- AuCu6Ga (space group P-6m2), neutral Cu vacancy (site 2 of 2), 24-atom cell: r²SCAN average nearest-neighbor outward relaxation at the defect site -0.023 Å, largest displacement of a host atom 0.079 Å
- orthorhombic AsGaIn5P5 (space group #25), neutral V_P defect (site 4 of 5), 24 atoms per supercell: r²SCAN average nearest-neighbor outward relaxation at the defect site -0.098 Å, largest displacement of a host atom 0.674 Å
- rhombohedral Al6As6GaSb (space group #160), neutral V_Al defect (site 5 of 6), 42 atoms per supercell: r²SCAN average nearest-neighbor outward relaxation at the defect site -0.067 Å, largest displacement of a host atom 0.137 Å
- PbPo (space group Fm-3m), neutral Pb-on-Po antisite, 32-atom cell: r²SCAN average nearest-neighbor outward relaxation at the defect site -0.022 Å, largest displacement of a host atom 0.022 Å
- PtCu (space group I41/amd), neutral Cu vacancy, 32-atom cell: r²SCAN average nearest-neighbor outward relaxation at the defect site -0.025 Å, largest displacement of a host atom 0.048 Å
- tetragonal PtRuScSn (space group #119), neutral Pt_Sn defect, 32 atoms per supercell: r²SCAN average nearest-neighbor outward relaxation at the defect site -0.041 Å, largest displacement of a host atom 0.169 Å
- V2Ru3Ir3 (space group Pm), neutral Ru-on-V antisite (site 1 of 2), 32-atom cell: r²SCAN average nearest-neighbor outward relaxation at the defect site 0.004 Å, largest displacement of a host atom 0.016 Å
- cubic Ag3Se4V (space group #215), neutral vanadium-on-silver antisite defect, 32 atoms per supercell: r²SCAN average nearest-neighbor outward relaxation at the defect site -0.177 Å, largest displacement of a host atom 0.201 Å